crystal	space group	system	theory	lowest zone-centre optic mode frequency (negative when imaginary) [cm-1]
cubic Li3Tl	Fm-3m	+1% biaxial strain in the (111) plane	HSE06	176.9
trigonal Y2ZrN3	P-3m1	at 8 GPa	PET-OMAD-S (machine-learned potential)	149.2
monoclinic BaAs3	C2/m	-	PET-MAD-S 1.6 (machine-learned potential)	49.36
tetragonal Ir2RhZn	I-4m2	-	SevenNet-0 (machine-learned potential)	108.2